Calculated properties

[r2SCAN+rVV10 with HSE06 band edges] F-43m SiC(111)B on P63/mmc K3Bi(0001): conduction band offset of SiC with respect to K3Bi = 1.74 eV
[r2SCAN+rVV10 with HSE06 band edges] cubic GaP(100) covered by cubic ZnSe(100), coincidence cell 2 (remark: this method missed its lab check): conduction band offset of ZnSe with respect to GaP = 0.00 eV
[r2SCAN+rVV10 with HSE06 band edges] cubic CdS(110) covered by cubic InP(110) (remark: this method missed its lab check): conduction band offset of InP with respect to CdS = 0.16 eV; vs measured: the interface of CdS with InP: conduction band offset = 0.56 eV (InP's edge is the higher)
[r2SCAN+rVV10 with HSE06 band edges] Pn-3m Cu2O(110) on I-42m Cu2CdGeTe4(110): conduction band offset of Cu2O with respect to Cu2CdGeTe4 = 0.95 eV
[HSE] B3 BeTe(100) covered by cubic AlAs(100), coincidence cell 2 (remark: this method missed its lab check): conduction band offset of AlAs with respect to BeTe = -1.08 eV